{"compound": "SrYAgSe2S", "space_group": "#63", "method": "r²SCAN", "vibrational entropy (50 K) [J/(mol K)]": 33.6, "vibrational entropy (100 K) [J/(mol K)]": 93.0, "vibrational entropy (200 K) [J/(mol K)]": 179.4, "vibrational entropy (298 K) [J/(mol K)]": 235.8, "vibrational entropy (600 K) [J/(mol K)]": 337.8, "vibrational entropy (1000 K) [J/(mol K)]": 414.0}